UB4O8 (C2/c, No. 15), absolute temperature 300 K / r2SCAN+U / median free path ℓ of the phonons that carry heat: 70 nm / median speed of heat-carrying phonons: 3.2 km s⁻¹ / median τph (heat carriers): 21 ps